First-principles data

crystal  space group  functional  anisotropic Eliashberg T_c [K]
NaLiC12  Immm  anisotropic Eliashberg theory in PBEsol  1.0